r2SCAN+rVV10 with HSE06 band edges run on GeS2(001)/YF3(101) heterojunction finished: valence offset (film less substrate) = 3.61 eV, conduction offset (film less substrate) = -3.24 eV